Computed values

We ran DFT-r2SCAN on V$_{3}$Te in Pm-3n and found that its density of states at the Fermi energy including spin-orbit interaction is 0.62 per eV per atom.

We ran DFT-r2SCAN on Mg8AgAu2 in C2/m and found that its density of states at the Fermi energy including spin-orbit interaction is 0.33 per eV per atom.

We ran DFT-r2SCAN on YAgAu$_{4}$Al$_{2}$ in R-3m and found that its density of states at the Fermi energy including spin-orbit interaction is 0.37 per eV per atom.

We ran DFT-r2SCAN on ScHf2AgN in P4/mmm and found that its density of states at the Fermi energy including spin-orbit interaction is 0.35 per eV per atom.

When Bi-2201 (Sr$_{2}$Bi$_{2}$CuO$_{6}$) in Cccm is calculated with r2SCAN+U+rVV10, the density of states at the Fermi energy including spin-orbit interaction is 0.09 per eV per atom.

When MgPd$_{6}$Pt$_{5}$ in Cmmm is calculated with DFT-r2SCAN, the density of states at the Fermi energy including spin-orbit interaction is 1.24 per eV per atom.

We ran DFT-r2SCAN on Rb$_{3}$SrNp$_{2}$O$_{9}$ in P-3m1 and found that its density of states at the Fermi energy including spin-orbit interaction is 0.74 per eV per atom.

When HfNbSi in P4/nmm is calculated with DFT-r2SCAN, the density of states at the Fermi energy including spin-orbit interaction is 0.40 per eV per atom and the SOC-corrected cohesive energy is 6.41 eV per atom.

When Nb$_{2}$V$_{4}$W$_{3}$ in P-3m1 is calculated with DFT-r2SCAN, the density of states at the Fermi energy including spin-orbit interaction is 1.17 per eV per atom and the SOC-corrected cohesive energy is 6.02 eV per atom.

We ran DFT-r2SCAN on Y3AuZn8 in R3m and found that its density of states at the Fermi energy including spin-orbit interaction is 0.43 per eV per atom.

We ran DFT-r2SCAN on Ba$_{2}$ZnSn$_{7}$ in P-4m2 and found that its density of states at the Fermi energy including spin-orbit interaction is 0.41 per eV per atom.

When Hf$_{4}$CoRu$_{3}$ in Pmmm is calculated with DFT-r2SCAN, the density of states at the Fermi energy including spin-orbit interaction is 0.36 per eV per atom and the SOC-corrected cohesive energy is 6.62 eV per atom.

When Ta3VSe6 in P6322 is calculated with DFT-r2SCAN, the density of states at the Fermi energy including spin-orbit interaction is 0.17 per eV per atom.

We ran DFT-r2SCAN on Zr$_{3}$RhIr$_{2}$Al$_{3}$ in P-62m and found that its density of states at the Fermi energy including spin-orbit interaction is 0.45 per eV per atom and its SOC-corrected cohesive energy is 6.05 eV per atom.

We ran r2SCAN+rVV10 on WMo$_{3}$Te$_{2}$Se$_{2}$S$_{4}$ in P3m1 and found that its density of states at the Fermi energy including spin-orbit interaction is 0.07 per eV per atom.

When Pt$_{2}$MnGa in P4/mmm is calculated with DFT-r2SCAN, the density of states at the Fermi energy including spin-orbit interaction is 0.20 per eV per atom.